Compound & Symmetry & Case & Functional & Result \\
\hline
Bi2 Co3 In2 & C2/m & - & SevenNet-0 (machine-learned potential) & lowest zone-center optical phonon frequency (negative if imaginary) 70.77 cm^-1 \\
hexagonal magnesium diboride & - & - & PET-OMat-S (machine-learned potential) & lowest zone-center optical phonon frequency (negative if imaginary) 325.7 cm^-1 \\
SnSe2 & - & sheet, +1% biaxial strain in its plane & DFT (PBE) & lowest zone-center optical phonon frequency (negative if imaginary) 103.4 cm^-1 \\
Au1 Ga1 O2 & R$\bar{3}$m & - & PET-OMAD-S (machine-learned potential) & lowest zone-center optical phonon frequency (negative if imaginary) 99.70 cm^-1 \\
trigonal selenium & - & - & PBE+D3(BJ) & lowest zone-center optical phonon frequency (negative if imaginary) 125.4 cm^-1 \\
C1 N2 Nb2 W1 & P$\bar{6}$m2 & - & DFT (PBEsol) & lowest zone-center optical phonon frequency (negative if imaginary) 136.2 cm^-1; ab-plane electron-phonon resistivity at room temperature 25.77 micro-ohm cm; 300 K lattice-scattering resistivity along c 174.0 micro-ohm cm; λ 0.239; electron mean free path at room temperature 7.974 nm \\
HfZrCN & P4/mmm & - & r2SCAN meta-GGA & lowest zone-center optical phonon frequency (negative if imaginary) 184.6 cm^-1 \\
InAlNSb & R3m & - & DFT-LDA & lowest zone-center optical phonon frequency (negative if imaginary) 67.08 cm^-1 \\
lanthanum fluorosulfide (LaSF) & P4/nmm & - & DFT (PBEsol) & lowest zone-center optical phonon frequency (negative if imaginary) 90.04 cm^-1 \\
γ-titanium aluminide & P4/mmm & +3% biaxial strain in the (001) plane & EAM (force field) & lowest zone-center optical phonon frequency (negative if imaginary) 272.0 cm^-1 \\
Al2 C2 Mo3 Ti1 & P3m1 & - & SevenNet-l3i5 (machine-learned potential) & lowest zone-center optical phonon frequency (negative if imaginary) 56.53 cm^-1 \\
TaVMoC2 & R3m & - & DFT (PBEsol) & lowest zone-center optical phonon frequency (negative if imaginary) 113.1 cm^-1; ab-plane electron-phonon resistivity at room temperature 35.43 micro-ohm cm; 300 K lattice-scattering resistivity along c 25.66 micro-ohm cm; λ 0.894; electron mean free path at room temperature 2.801 nm \\